Computed values

compound & symmetry & theory & result \\
\hline
W2GeSi3 & P4mm & PET-MAD-S 1.6 (machine-learned potential) & c44 172.1 GPa; polycrystalline Poisson's ratio ν (Hill average) 0.163; v_L (polycrystal) 6.258 km s⁻¹; transverse acoustic velocity v_T in polycrystalline form 3.972 km s⁻¹; θ_D from elastic constants 542.8 K \\
V2OF5 & P4cc & r2SCAN+rVV10 & bipolar splitting energy 0.00 eV \\